1. ordered AgIn0.5Al0.5O2 (space group #164), Ag vacancy: r2SCAN with HSE06 band edges (remark: further charges may be stable) emission width at 300 K (electron capture at charge 0) 0.55 eV
2. InGaN2 (space group I-42d), N vacancy: r2SCAN with HSE06 band edges (remark: further charges may be stable) emission width at 300 K (electron capture at charge +2) 0.41 eV
3. double perovskite Sr2CaWO6 (space group #14), F at the O position, 4e site (0.27, 0.73, 0.45): r2SCAN with HSE06 band edges (remark: further charges may be stable) emission width at 300 K (hole capture at charge 0) 0.72 eV
4. Y2MoO3(SeO3)3 (space group #2), H interstitial defect: r2SCAN with HSE06 band edges emission width at 300 K (hole capture at charge 0) 0.62 eV
5. RbTi2Br9 (space group P2/c), interstitial Ti: r2SCAN+rVV10 with HSE06 band edges (remark: further charges may be stable) emission width at 300 K (hole capture at charge +1) 0.23 eV
6. NdGa3(BO3)4 (space group #155), O vacancy, Wyckoff site 18f, x = 0.03, y = 0.22, z = 0.19: r2SCAN with HSE06 band edges emission width at 300 K (hole capture at charge -2) 0.90 eV
7. defect chalcopyrite ZnGa2Se4 (space group #82), Se-on-Zn antisite defect: r2SCAN with HSE06 band edges emission width at 300 K (hole capture at charge -1) 0.48 eV
8. BaZnGaF7 (space group P21/c), Al on Zn's site: r2SCAN with HSE06 band edges emission width at 300 K (hole capture at charge 0) 0.98 eV